First-principles data

| Compound | Symmetry | Functional | Net moment [μB/atom] |
|---|---|---|---|
| TiSn2O4 | P42/mbc | r2SCAN+rVV10 | 0.00 |
| Rb3CdCr2Cl9 | P-3m1 | r2SCAN+U+rVV10 | 0.53 |